| Formula | Symmetry | Theory | Result |
|---|---|---|---|
| Sr4Pd | I4/mmm | r2SCAN+rVV10 | ε2 at 3 eV excluding the intraband (Drude) term 2.7; ε2 at 5 eV excluding the intraband (Drude) term 1.3 |
| Sr4PtN | C2/c | r2SCAN meta-GGA | ε2 at 3 eV excluding the intraband (Drude) term 4.7; ε2 at 5 eV excluding the intraband (Drude) term 3.4 |
| rock-salt LaS | Fm-3m | r2SCAN+rVV10 | ε2 at 0.5 eV excluding the intraband (Drude) term 7.4; ε2 at 0.75 eV excluding the intraband (Drude) term 4.9; ε2 at 1 eV excluding the intraband (Drude) term 3.0; ε2 at 1.25 eV excluding the intraband (Drude) term 2.0; ε2 at 1.5 eV excluding the intraband (Drude) term 1.7; ε2 at 2 eV excluding the intraband (Drude) term 1.5 |
| La2Nb2O5Se2 | I4/mmm | r2SCAN meta-GGA | ε2 at 3 eV excluding the intraband (Drude) term 0.91; ε2 at 5 eV excluding the intraband (Drude) term 5.9 |
| Nb2Te | C2/m | r2SCAN meta-GGA | ε2 at 0.5 eV excluding the intraband (Drude) term 70; ε2 at 0.75 eV excluding the intraband (Drude) term 52; ε2 at 1 eV excluding the intraband (Drude) term 39; ε2 at 1.25 eV excluding the intraband (Drude) term 32; ε2 at 1.5 eV excluding the intraband (Drude) term 26; ε2 at 2 eV excluding the intraband (Drude) term 22 |
| Au2InGaSe4 | I-4 | r2SCAN+rVV10 | ε2 at 0.5 eV excluding the intraband (Drude) term 4.4; ε2 at 0.75 eV excluding the intraband (Drude) term 4.2; ε2 at 1 eV excluding the intraband (Drude) term 4.1; ε2 at 1.25 eV excluding the intraband (Drude) term 4.4; ε2 at 1.5 eV excluding the intraband (Drude) term 5.1; ε2 at 2 eV excluding the intraband (Drude) term 9.2 |
| RhIr2Ga8 | C2/m | r2SCAN meta-GGA | ε2 at 3 eV excluding the intraband (Drude) term 17; ε2 at 5 eV excluding the intraband (Drude) term 12 |
| TiFe6Ga | Cmmm | r2SCAN meta-GGA | ε2 at 3 eV excluding the intraband (Drude) term 19; ε2 at 5 eV excluding the intraband (Drude) term 7.2 |
| Sc2CuGa9 | P4/mmm | r2SCAN meta-GGA | ε2 at 0.5 eV excluding the intraband (Drude) term 72; ε2 at 0.75 eV excluding the intraband (Drude) term 72; ε2 at 1 eV excluding the intraband (Drude) term 73; ε2 at 1.25 eV excluding the intraband (Drude) term 64; ε2 at 1.5 eV excluding the intraband (Drude) term 63; ε2 at 2 eV excluding the intraband (Drude) term 39 |
| Cr3Si-type V3As | - | r2SCAN meta-GGA | ε2 at 0.5 eV excluding the intraband (Drude) term 90; ε2 at 0.75 eV excluding the intraband (Drude) term 50; ε2 at 1 eV excluding the intraband (Drude) term 39; ε2 at 1.25 eV excluding the intraband (Drude) term 45; ε2 at 1.5 eV excluding the intraband (Drude) term 41; ε2 at 2 eV excluding the intraband (Drude) term 39 |
| Sr2Ir2Ge2B | C2/m | r2SCAN meta-GGA | ε2 at 0.5 eV excluding the intraband (Drude) term 18; ε2 at 0.75 eV excluding the intraband (Drude) term 15; ε2 at 1 eV excluding the intraband (Drude) term 15; ε2 at 1.25 eV excluding the intraband (Drude) term 13; ε2 at 1.5 eV excluding the intraband (Drude) term 17; ε2 at 2 eV excluding the intraband (Drude) term 10 |
| GdRu2 | P63/mmc | r2SCAN meta-GGA | ε2 at 0.5 eV excluding the intraband (Drude) term 73; ε2 at 0.75 eV excluding the intraband (Drude) term 62; ε2 at 1 eV excluding the intraband (Drude) term 56; ε2 at 1.25 eV excluding the intraband (Drude) term 42; ε2 at 1.5 eV excluding the intraband (Drude) term 43; ε2 at 2 eV excluding the intraband (Drude) term 31 |